Simulation summary

In3BAs4 (space group Pmm2)
functional: MACE-MPA-0 (machine-learned potential)
softest optical mode frequency at q = 0 (negative if unstable): 47.81 cm^-1

monoclinic Ga2S3 (space group Cc)
functional: r²SCAN+D3(BJ)-ATM
softest optical mode frequency at q = 0 (negative if unstable): 73.80 cm^-1
average high-frequency dielectric constant: 5.536
n_∞ (orientational average): 2.353
experiment: Ga2S3 (γ, F-43m): electronic permittivity 5.8 (298 K, infrared reflectivity)

PtN₂O₂ (space group No. 166)
functional: rVV10
remark: doubtful: it relaxed to a cell whose proportions differ from the given one's by over 8%
softest optical mode frequency at q = 0 (negative if unstable): 63.33 cm^-1

NiScAs (space group No. 216), biaxially strained by -1.5% in the (001) plane
functional: r²SCAN
softest optical mode frequency at q = 0 (negative if unstable): 209.4 cm^-1
mean phonon thermal conductivity κ_ph at a temperature of 300 K: 16.14 W m⁻¹ K⁻¹
κ_L (⊥ c, 300 K): 16.62 W m⁻¹ K⁻¹
c-axis lattice thermal conductivity at 300 K: 15.18 W m⁻¹ K⁻¹
mean κ_lat of the monoisotopic crystal at T = 300 K: 16.67 W m⁻¹ K⁻¹

Zr5W (space group C2/m), on the lattice of Ta5W
functional: GGA-PBEsol
softest optical mode frequency at q = 0 (negative if unstable): 51.54 cm^-1

fluorite-type LuH₂ (space group No. 225), under +4.5% shear between [001] and [110]
functional: GGA-PBEsol
softest optical mode frequency at q = 0 (negative if unstable): 955.5 cm^-1
e-ph coupling constant: 0.267
electronic mean free path at T = 300 K: 11.81 nm

BiCaS₃ (space group No. 12), constrained to the CaBiSe₃ lattice
functional: r²SCAN
softest optical mode frequency at q = 0 (negative if unstable): -68.75 cm^-1

Pb₂NiRhCa (space group No. 119)
functional: HSE
softest optical mode frequency at q = 0 (negative if unstable): 49.08 cm^-1

ZnSrAsF (space group No. 129)
functional: GGA-PBEsol
softest optical mode frequency at q = 0 (negative if unstable): 74.43 cm^-1
mean phonon thermal conductivity κ_ph at a temperature of 300 K: 3.966 W m⁻¹ K⁻¹
κ_L (⊥ c, 300 K): 4.508 W m⁻¹ K⁻¹
c-axis lattice thermal conductivity at 300 K: 2.883 W m⁻¹ K⁻¹
mean κ_lat of the monoisotopic crystal at T = 300 K: 3.988 W m⁻¹ K⁻¹

SnGe3Si6 (space group Imm2), -3% biaxial strain in the (100) plane
functional: GFN1-xTB (tight binding)
softest optical mode frequency at q = 0 (negative if unstable): 33.86 cm^-1

LaIrZn (space group P-6m2)
functional: HSEsol
softest optical mode frequency at q = 0 (negative if unstable): 66.69 cm^-1

ZnGa2SiAs4 (space group I-42m), +1% biaxial strain in the (100) plane
functional: GGA-PBEsol
softest optical mode frequency at q = 0 (negative if unstable): 73.85 cm^-1

Zr₃Pb₄O₁₀ (space group No. 139)
functional: r²SCAN
softest optical mode frequency at q = 0 (negative if unstable): -120.9 cm^-1

ThSrCl₆ (space group No. 148), under +0.75% shear between [112̄0] and [0001]
functional: r²SCAN+D4
softest optical mode frequency at q = 0 (negative if unstable): 49.92 cm^-1
average high-frequency dielectric constant: 2.819
n_∞ (orientational average): 1.679

ordered InP₀.₈As₀.₂ (space group No. 160)
functional: GFN1-xTB (tight binding)
softest optical mode frequency at q = 0 (negative if unstable): 26.08 cm^-1

Zn5S4Te (space group R3m)
functional: r²SCAN
softest optical mode frequency at q = 0 (negative if unstable): 37.89 cm^-1
κ_L (⊥ c, 300 K): 11.98 W m⁻¹ K⁻¹

TaSSe, 2D sheet, +3% uniaxial strain along the shortest lattice vector, other dimensions fixed
functional: GGA-PBEsol
softest optical mode frequency at q = 0 (negative if unstable): 156.6 cm^-1

Ba2RuZnO6 (space group Fm-3m), +2% uniaxial strain along [111]
functional: CHGNet 0.3.0 (machine-learned potential)
remark: not the ground state
softest optical mode frequency at q = 0 (negative if unstable): -53.04 cm^-1

osbornite (TiN), biaxially strained by -2% in the (111) plane
functional: GGA-PBEsol
softest optical mode frequency at q = 0 (negative if unstable): 556.3 cm^-1

ZrGe3S2Se6 (space group Pm)
functional: rVV10
softest optical mode frequency at q = 0 (negative if unstable): 19.21 cm^-1

CuAu₂ (space group No. 71), constrained to the Au₂Ag lattice
functional: PET-OMAD-S (machine-learned potential)
softest optical mode frequency at q = 0 (negative if unstable): 56.57 cm^-1

SnZnKRb (space group No. 11), biaxially strained by +1.2% in the (001) plane
functional: r²SCAN
softest optical mode frequency at q = 0 (negative if unstable): 42.73 cm^-1

NiAs-type BaO, (112̄0)-plane biaxial strain: -3%, cell clamped out of plane
functional: GGA-PBEsol
softest optical mode frequency at q = 0 (negative if unstable): 93.30 cm^-1

LaLi₃As₂ (space group No. 164)
functional: r²SCAN
softest optical mode frequency at q = 0 (negative if unstable): 106.2 cm^-1

CrB-type NbB, under +4.5% shear between [001] and [010]
functional: PET-OMAD-S (machine-learned potential)
softest optical mode frequency at q = 0 (negative if unstable): 201.8 cm^-1

K2RhO2F (space group P-3m1)
functional: r²SCAN+D3(BJ)
softest optical mode frequency at q = 0 (negative if unstable): 106.7 cm^-1
average high-frequency dielectric constant: 4.490
n_∞ (orientational average): 2.119
signed birefringence (n_ε − n_ω): -0.613

In₆P₂As₃Sb (space group No. 115)
functional: LDA
softest optical mode frequency at q = 0 (negative if unstable): 33.71 cm^-1

half-Heusler RuZrTe, under uniaxial strain of +1.6% in the [111] direction
functional: GGA-PBEsol
softest optical mode frequency at q = 0 (negative if unstable): 179.9 cm^-1

CsK3Se2 (space group P-4m2)
functional: PET-MAD-S 1.6 (machine-learned potential)
softest optical mode frequency at q = 0 (negative if unstable): 51.81 cm^-1
mean phonon thermal conductivity κ_ph at a temperature of 300 K: 0.881 W m⁻¹ K⁻¹
κ_L (⊥ c, 300 K): 0.969 W m⁻¹ K⁻¹
c-axis lattice thermal conductivity at 300 K: 0.704 W m⁻¹ K⁻¹
mean κ_lat of the monoisotopic crystal at T = 300 K: 0.883 W m⁻¹ K⁻¹

Lu₄Sr₃O₉ (space group No. 146)
functional: SevenNet-0 (machine-learned potential)
softest optical mode frequency at q = 0 (negative if unstable): 64.47 cm^-1

VMnIrNi (space group Pmmm), -1% uniaxial strain along [100]
functional: GGA-PBEsol
remark: doubtful
softest optical mode frequency at q = 0 (negative if unstable): 152.1 cm^-1

Ag₅MgSr (space group No. 119)
functional: HSE
softest optical mode frequency at q = 0 (negative if unstable): 61.73 cm^-1